Q: What does r2SCAN meta-GGA give for Pd₈AuBi₂ (space group Imm2, #44)?
A: The mean Bader charge (Pd) is -0.14 e, the mean Bader charge (Au) is -0.21 e and the mean Bader charge (Bi) is 0.66 e.

Task: estimate the r²SCAN+rVV10 result for CsK₂Bi₂Br₉ (space group P321, #150).
Answer: volume 37 Å³ per atom

Task: estimate the r2SCAN meta-GGA result for Ba₂Zr₂O₅ (space group Imma, #74).
Answer: interband ε2 (0.5 eV) 12, interband ε2 (0.75 eV) 5.8, interband ε2 (1 eV) 3.7, interband ε2 (1.25 eV) 2.4, interband ε2 (1.5 eV) 1.4 and interband ε2 (2 eV) 2.0

Q: What does PBEsol on HSE06 bands give for electrons in the conduction band of berndtite (SnS₂) (space group P3̄m1, #164) (remark: The power factor isn't converged with the carriers' mesh of wavevectors)?
A: The drift mobility at 300 K is 55 cm²/(V s), the weighted mobility at 300 K is 130 cm²/(V s), the diffusion coefficient at 300 K is 1.4 cm²/s, the momentum relaxation time at 300 K is 15 fs, the acoustic branches share of resistance to nearest 5 percent is 10 and the conductivity mass at 300 K is 0.46 m_e.

Q: What does r2SCAN meta-GGA give for V₆MoMn (space group P4/mmm, #123)?
A: The largest atomic moment is 2.04 μB, the magnetisation is 0.00 T, the size of the spin polarisation at Fermi level is 0.00 % and the lead of parallel spins over the best other order is -10 meV per magnetic atom.

Q: What does r²SCAN+rVV10 with HSE06 band edges give for the Pna2₁ BeSiN₂(010)/F4̄3m CdTe(110) heterointerface?
A: The valence offset (film less substrate) is -1.65 eV and the conduction offset (film less substrate) is 3.56 eV.

Q: What does r²SCAN+rVV10 with HSE06 band edges give for P21/m ZrSe3(001) on P42/nmc ZrO2(001)?
A: The valence offset (film less substrate) is 2.83 eV and the conduction offset (film less substrate) is -1.92 eV.

Task: estimate the r²SCAN with HSE06 band edges result for v_Mg in Mg₂ZnO₃ (space group P3̄m1, #164).
Answer: transition level above valence band (-1/-2) 1.29 eV and transition level below conduction band (-1/-2) 3.68 eV